rhombohedral Zn$_2$SeTe (R3m) by DFT (r2SCAN) → unit-cell volume (hexagonal axes) 307.4 Å³, number of formula units Z 3
orthorhombic Ti$_3$Pd$_4$Si$_4$ (Immm) by MACE-MPA-0 (machine-learned potential) → unit-cell volume (22 atoms) 331.9 Å³, volume per atom 15.09 Å³
trigonal TaNbN$_2$ (P3m1) by DFT (PBE) → unit-cell volume 129.7 Å³, number of formula units Z 3, volume per atom 10.81 Å³
Sc6TeO12 (R-3) by DFT (PBEsol) → unit-cell volume (hexagonal axes) 643.8 Å³, number of formula units Z 3, volume per atom 11.30 Å³
CdHg2S2Se (Cmc21) by PET-MAD-S 1.6 (machine-learned potential) → unit-cell volume 648.6 Å³, number of atoms in the cell 24, volume per atom 27.02 Å³
trigonal TiIr$_2$Sn$_2$ (P$\bar{3}$m1) by DFT (r2SCAN) → unit-cell volume (5 atoms) 92.60 Å³
tetragonal AgCuIn$_4$ (P4/mmm) by hybrid DFT (HSE06) → unit-cell volume (6 atoms) 136.9 Å³
hexagonal NaGaSbH (P6$_3$mc) by DFT (PBEsol) → unit-cell volume 172.7 Å³, number of formula units Z 2
tetragonal Zr$_2$Ir$_2$In (P4/mbm) by DFT (r2SCAN) → unit-cell volume 189.7 Å³, number of atoms in the cell 10
tetragonal CaSiN$_2$ (P4/nmm) by DFT (PBEsol) → unit-cell volume 91.54 Å³, number of formula units Z 2
antifluorite Rb$_2$O by DFT (r2SCAN) → unit-cell volume (12 atoms) 307.1 Å³, volume per atom 25.59 Å³
tetragonal AgAlTiSe$_4$ (I$\bar{4}$) by hybrid DFT (HSE06) → unit-cell volume (Z = 2) 373.7 Å³